Computed values

DFT (LDA) run on tetragonal Sc₂S₂Se (I4̄m2) finished: unit cell volume (10 atoms) = 228.0 Å³
PET-OMat-S (machine-learned potential) run on orthorhombic MgIn₂GaSn₂ (Ibam) finished: unit cell volume = 635.3 Å³, number of atoms in the cell = 24, volume per atom = 26.47 Å³
SOGGA run on orthorhombic CuAlGaO₄ (Imma) finished: unit cell volume (Z = 4) = 275.0 Å³
DFT-r2SCAN run on monoclinic PtBr₃ (C2/c) finished: unit cell volume (Z = 8) = 898.1 Å³
DFT-PBEsol run on A15 V₃Pd finished: unit cell volume (Z = 2) = 107.1 Å³, volume per atom = 13.39 Å³
EAM (force field) run on L10 NiFe (P4/mmm) finished: unit cell volume (Z = 1) = 22.67 Å³, volume per atom = 11.33 Å³
DFT-HSE06 run on orthorhombic Lu₂Rh₅B₄ (Fmmm) finished: unit cell volume (44 atoms) = 576.7 Å³
DFT-PBEsol run on orthorhombic Rh₄Ni (Immm) finished: unit cell volume (Z = 2) = 129.5 Å³
r2SCAN+rVV10 run on rhombohedral Pb₃ScF₉ (R3̄) finished: unit cell volume (hexagonal axes, Z = 6) = 1190 Å³
DFT-PBEsol run on monoclinic Ge₁₀Sn₃SiC₂ (Cm) finished: unit cell volume = 686.0 Å³, number of atoms in the cell = 32, volume per atom = 21.44 Å³
DFT-r2SCAN run on monoclinic Ru₂CuAl₆ (C2/m) finished: unit cell volume = 248.0 Å³, number of atoms in the cell = 18
DFT-r2SCAN run on tetragonal Cu₅PdSe₄ (P4̄) finished: unit cell volume (10 atoms) = 175.9 Å³
DFT-r2SCAN run on rhombohedral Li₃Ba₂SrP₃ (R32) finished: unit cell volume (hexagonal axes) = 661.5 Å³, number of formula units Z = 3, volume per atom = 24.50 Å³
r2SCAN+D3(BJ)+SOC run on cubic Zr₆ZnSn (Pm3̄) finished: unit cell volume (8 atoms) = 169.6 Å³, volume per atom = 21.20 Å³
DFT-HSE06 run on tetragonal ZnWO₄ (I4₁/a) finished: unit cell volume = 280.6 Å³, number of formula units Z = 4
DFT-PBEsol run on monoclinic RbCuAg₂Se₂ (C2/m) finished: unit cell volume (Z = 2) = 344.1 Å³
DFT-r2SCAN run on monoclinic TaMoB₂ (P2₁/m) finished: unit cell volume = 86.08 Å³, number of atoms in the cell = 8, volume per atom = 10.76 Å³
DFT-PBEsol run on trigonal Ga₆NP₂As₃ (P3m1) finished: unit cell volume = 238.4 Å³, number of formula units Z = 1
DFT-r2SCAN run on Ti4C (I41/amd) finished: unit cell volume = 286.7 Å³, number of atoms in the cell = 20
DFT-r2SCAN run on rhombohedral Cs₂BrClF₁₂ (R3̄) finished: unit cell volume (hexagonal axes, Z = 3) = 828.5 Å³
DFT-r2SCAN run on hexagonal CoSe (P6₃/mmc) finished: unit cell volume (Z = 2) = 57.55 Å³
SevenNet-l3i5 (machine-learned potential) run on C15 NbCr2 (Fd-3m) finished: unit cell volume (24 atoms) = 336.9 Å³, volume per atom = 14.04 Å³
r2SCAN+D4 run on monoclinic Y₃GeN₂ (C2/m) finished: unit cell volume (Z = 4) = 422.6 Å³
DFT-PBEsol run on O3-type NaCrS₂ finished: unit cell volume (hexagonal axes) = 208.5 Å³, number of formula units Z = 3